Simulation summary

PBEsol+D3(BJ) predicts that Mg7HgO8 (Pmmm) has a harmonic average of the effective mass of holes over crystal directions of 0.935 mₑ.
r2SCAN+D3(BJ) gives tetragonal ordered Cs₀.₅Rb₀.₅CaP (P4mm, no. 99) a harmonic average of the effective mass of holes over crystal directions of 0.967 mₑ.
GGA-PBEsol gives MgPbSeS (P1) (remark: doubtful: it relaxed to a cell whose proportions differ from the given one's by over 8%) a harmonic average of the effective mass of holes over crystal directions of 0.623 mₑ, a polycrystalline shear modulus in the Voigt-Reuss-Hill approximation of 12.72 GPa, a modulus of elasticity (Hill average) of 32.86 GPa, a polycrystalline Poisson's ratio ν (Hill average) of 0.292 and a vL (polycrystal) of 2.755 km/s.
optPBE-vdW predicts that rhombohedral SnPb₃O₆ (R3, no. 146) has a harmonic average of the effective mass of holes over crystal directions of 1.265 mₑ, a polycrystalline shear modulus in the Voigt-Reuss-Hill approximation of 23.48 GPa, a modulus of elasticity (Hill average) of 60.67 GPa, a second-order elastic constant C11 of 141.0 GPa and a second-order elastic constant C12 of 70.99 GPa.
r²SCAN predicts that triclinic In₂PbICl₅ (P1, no. 1) (remark: doubtful) has a harmonic average of the effective mass of holes over crystal directions of 1.843 mₑ.
r²SCAN gives monoclinic K₃GaP₂O₈ (C2/m, no. 12) (remark: doubtful) a harmonic average of the effective mass of holes over crystal directions of 1.962 mₑ.
mBJ predicts that half-Heusler ZrIrSb has a harmonic average of the effective mass of holes over crystal directions of 0.357 mₑ.
r²SCAN predicts that tetragonal Sr₂GeTe₂F₂ (P4̄m2, no. 115) has a harmonic average of the effective mass of holes over crystal directions of 0.645 mₑ.
GGA-PBEsol gives hexagonal Li₂Ba₂SbBi (P6̄m2, no. 187) (+4.5% shear strain between [0001] and [11-20]) a harmonic average of the effective mass of holes over crystal directions of 0.153 mₑ, an E(ε) − E(0) of 5.345 meV atom⁻¹ and a shear stress τ of 1.208 GPa.
r²SCAN gives La2CF2 (P-3m1) (remark: doubtful) a harmonic average of the effective mass of holes over crystal directions of 3.534 mₑ.
TASK predicts that rhombohedral BiSb₃S₂Te₄ (R3m, no. 160) has a harmonic average of the effective mass of holes over crystal directions of 0.240 mₑ.